O5SeTi6 (P-62m) was studied in DFT-HSE06, where its cell volume V (Z = 1) equals 128.5 Å³.
Within vdW-DF3-opt1, BiSbSeTe2 (P2/m) is found to have a cell volume V (10 atoms) of 312.2 Å³.
Within PET-OMAD-S (machine-learned potential), Al3AsN2 (P3m1) is found to have a cell volume V of 82.57 Å³ and a number of formula units Z of 1.
HfTiCu4Al2 (P4/mmm) was studied in DFT-r2SCAN, where its cell volume V equals 112.0 Å³ and its number of formula units Z equals 1.
Within DFT-r2SCAN, O12ReSc6 (R-3) is found to have a cell volume V (hexagonal axes) of 644.7 Å³ and a number of formula units Z of 3.
LaRhGe2 (Cmcm) was studied in PET-MAD-S 1.6 (machine-learned potential), where its cell volume V equals 330.7 Å³, its number of formula units Z equals 4 and its volume per atom equals 20.67 Å³.
Fe3ReTi4 (Im-3m) was studied in DFT-PBEsol, where its cell volume V (Z = 2) equals 208.8 Å³.
Within optB88-vdW, ordered InP0.5Sb0.5 (I-42d) is found to have a cell volume V of 504.1 Å³ and a number of atoms in the cell of 16.
FeGa3 (P42/mnm) was studied in DFT-HSE06, where its cell volume V (Z = 4) equals 247.4 Å³.
Within MACE-MPA-0 (machine-learned potential), B2 CoTi is found to have a cell volume V of 26.54 Å³, a number of formula units Z of 1 and a volume per atom of 13.27 Å³.
Ca2Pd2GaAl (Ibam) was studied in DFT-r2SCAN, where its cell volume V (24 atoms) equals 513.1 Å³ and its volume per atom equals 21.38 Å³.
HfVSe4 (P2/m) was studied in PBE+D3(BJ), where its cell volume V equals 128.6 Å³ and its number of atoms in the cell equals 6.